First-principles data

## FeNb2B2 (space group P4/mbm, no. 127), NM calculation
r2SCAN results
density: 7.87 g/cm³
cohesive energy: 6.51 eV/atom
states at Fermi level: 0.47 per eV per atom

## HfGa2Te4 (space group R-3m, no. 166)
r2SCAN results
density: 6.02 g/cm³
energy above competing phases: 10 meV/atom

## VMnO4 (space group I-4m2, no. 119)
r2SCAN+U results
density: 4.40 g/cm³
states at Fermi level: 0.185 per eV per atom

## Ir4Ru2P3 (space group I-4m2, no. 119)
r2SCAN results
density: 13.89 g/cm³
cohesive energy: 6.14 eV/atom
states at Fermi level: 0.65 per eV per atom

## gallium oxide (space group Cc, no. 9)
r2SCAN results
density: 6.04 g/cm³
cohesive energy: 4.90 eV/atom
observed: Ga2O3 (α, R-3c): density = 6.44 g/cm³ (X-ray density); Ga2O3 (β, monoclinic, C2/m): cohesive energy = 4.9031 eV per atom (0 K)

## Co3Ba2O8 (space group P-1, no. 2)
r2SCAN+U results
density: 5.36 g/cm³
energy above competing phases: 123 meV/atom

## U2CeO6 (space group P-1, no. 2)
r2SCAN+U results
density: 9.57 g/cm³
energy above competing phases: 0 meV/atom

## ReWB (space group P6_222, no. 180), NM calculation
r2SCAN results
density: 17.79 g/cm³
cohesive energy: 7.49 eV/atom
states at Fermi level: 0.40 per eV per atom

## Rh5EuH2 (space group Cmmm, no. 65)
r2SCAN results
density: 10.39 g/cm³
energy above competing phases: 124 meV/atom
cohesive energy: 4.46 eV/atom
states at Fermi level: 1.04 per eV per atom

## La2In3Sn3 (space group Pmmm)
r2SCAN results
density: 7.42 g/cm³
energy above competing phases: 0 meV/atom
cohesive energy: 3.70 eV/atom
states at Fermi level: 0.50 per eV per atom

## FeTi6Sb2 (space group P-62m, no. 189)
PBE results
density: 6.17 g/cm³
energy above competing phases: 16 meV/atom
cohesive energy: 5.07 eV/atom
states at Fermi level: 0.96 per eV per atom

## TlMnF6 (space group P-1)
r2SCAN+U results
density: 5.56 g/cm³
energy above competing phases: 24 meV/atom

## Sr2CsH5 (space group I4/mcm, no. 140)
r2SCAN results
density: 3.07 g/cm³
energy above competing phases: 56 meV/atom
cohesive energy: 2.50 eV/atom

## C3N3Cl7 (space group Cm, no. 8)
PBE+D3 results
density: 2.00 g/cm³

## YPtSi (space group Pnma)
r2SCAN results
density: 9.27 g/cm³
energy above competing phases: 8 meV/atom
cohesive energy: 6.11 eV/atom
states at Fermi level: 0.41 per eV per atom

## Co3Ru (space group P63/mmc)
r2SCAN results
density: 9.92 g/cm³
energy above competing phases: 173 meV/atom
cohesive energy: 4.95 eV/atom
states at Fermi level: 1.08 per eV per atom

## InGe3Si6 (space group I-4m2, no. 119)
PBEsol results
density: 3.80 g/cm³
states at Fermi level: 0.08 per eV per atom

## SnIn2CdNa (space group P4/nmm, no. 129)
r2SCAN results
density: 5.72 g/cm³
cohesive energy: 2.18 eV/atom
states at Fermi level: 0.19 per eV per atom

## RuCsO3 (space group P6_3/mmc, no. 194)
r2SCAN+rVV10 results
density: 5.19 g/cm³
cohesive energy: 4.52 eV/atom

## lead titanate (space group R3m, no. 160)
r2SCAN results
density: 8.03 g/cm³
cohesive energy: 5.74 eV/atom
observed: PbTiO3 (P4mm): density = 7.9 g/cm³ (single crystal)

## V2Nb3GeSi2 (space group Cmcm, no. 63)
r2SCAN results
density: 7.08 g/cm³
energy above competing phases: 16 meV/atom
cohesive energy: 5.87 eV/atom
states at Fermi level: 0.57 per eV per atom

## SnIn4 (space group I4/m, no. 87)
r2SCAN+rVV10 results
density: 7.39 g/cm³
cohesive energy: 2.77 eV/atom
states at Fermi level: 0.45 per eV per atom

## CaRh2Ge2 (space group I4/mmm)
r2SCAN results
density: 7.27 g/cm³
energy above competing phases: -109 meV/atom
cohesive energy: 5.01 eV/atom
states at Fermi level: 0.27 per eV per atom

## AlCuTi (space group I4mm, no. 107)
PBEsol results
density: 5.442 g/cm³
mean distance to the nearest neighbour: 2.586 Å
lattice constant a: 2.830 Å
lattice constant c: 10.55 Å
mean distance from the Ti site to its 14 nearest neighbours: 2.857 Å